First-principles data

Compound  Symmetry  Case  Functional  Remark  Mean electron effective mass [m_e]
Sr<sub>2</sub>CuAg<sub>3</sub>Te<sub>4</sub>  #21  -  r²SCAN  -  0.27
PoGa<sub>2</sub>Se<sub>4</sub>  #87  -  OFR2  -  0.27
Cu4Mo5O17  P-1  -  r²SCAN  -  4.70
RbYIn2Br6  R3  on the lattice of RbYIn2Cl6  vdW-DF-cx  -  1.64
InBN<sub>2</sub>  #156  -  HSE06  -  0.24
PbZnTe<sub>2</sub>  #156  -  PBEsol+D3  -  0.48
TiP2O6F2  P-3m1  -  mTASK  doubtful  1.64
LaPbSbO<sub>6</sub>  #149  -  r²SCAN  -  0.51
C<sub>6</sub>H<sub>18</sub>B<sub>3</sub>Cl<sub>6</sub>N<sub>3</sub>Pb<sub>3</sub>  #161  -  r2SCAN+D3(BJ)  -  1.10
KLaSiTe4  P21  -  r2SCAN+rVV10  -  1.10
V(SO4)F3  Pbcn  -  r2SCAN+rVV10  -  3.80
Rb<sub>2</sub>NiCl<sub>6</sub>  #225  -  r2SCAN+U+rVV10  -  0.90
MgAg<sub>2</sub>SiSe<sub>4</sub>  #121  -  TM  -  0.15
silver aluminate  #122  -  r²SCAN  -  0.38
Fr2Zn2S3  C2/m  -  r2SCAN+rVV10  -  0.24
PdSiS<sub>4</sub>  #12  -  rVV10  doubtful  0.42
V<sub>4</sub>Co<sub>5</sub>Sb<sub>5</sub>  #82  -1% equibiaxial strain in (100)  WC  doubtful  1.01
C<sub>4</sub>H<sub>10</sub>N<sub>2</sub>O<sub>2</sub>  #62  +0.8% equibiaxial strain in (100)  PBEsol+D3(BJ)  -  2.27
CsK<sub>2</sub>VCl<sub>6</sub>  #146  -  r2SCAN+U+rVV10  -  24.00
In<sub>4</sub>SiS<sub>4</sub>  #9  -  r2SCAN+rVV10  -  0.87
BiScSb2S6  R3m  -  optB88-vdW  -  0.25
Ga2Se5  C2/m  -  HSE06+D3(BJ)  -  0.20
TbDyS<sub>2</sub>Cl<sub>2</sub>  #25  -  r2SCAN+rVV10  -  0.77
BaCu<sub>2</sub>GeS<sub>4</sub>  #121  -  rSCAN  doubtful  0.49
BaHfSb2O8  P-3m1  -  r²SCAN  -  0.44
rock-salt MnTe  Fm-3m  -  r2SCAN+rVV10  -  0.29
α-cesium lead bromide  -  -  LDA  -  0.17
ScSb<sub>3</sub>S<sub>2</sub>Se<sub>2</sub>Te<sub>2</sub>  #8  -  r2SCAN+D3(BJ)  -  0.38
pseudo-hollandite TlCr<sub>5</sub>Se<sub>8</sub>  -  -  r²SCAN  -  1.40
ordered Al<sub>0.25</sub>Ga<sub>0.75</sub>SI  #8  -  rVV10  -  0.28
SbS2  C2/m  +3% biaxial strain in the (001) plane, other dimensions held  LDA  -  0.76
Cs<sub>4</sub>PoS  #123  -  r2SCAN+rVV10  -  0.35